First-principles data

Q: What does DFT (r2SCAN) give for LiRa3Ti5Ta3O21 (Cmc21)?
A: The conventional cell volume (Z = 4) is 1698 Å³.

Q: What does MACE-MPA-0 (machine-learned potential) give for Ag2PbSiS4 (Aem2)?
A: The conventional cell volume (Z = 4) is 787.7 Å³ and the volume per atom is 24.62 Å³.

Q: What does MACE-MPA-0 (machine-learned potential) give for La2YTaO7 (Cmmm)?
A: The conventional cell volume is 330.6 Å³ and the number of atoms in the cell is 22.

Task: estimate the MACE-MPA-0 (machine-learned potential) result for CaRh2GaSi (P4/nmm).
Answer: conventional cell volume 175.1 Å³ and number of atoms in the cell 10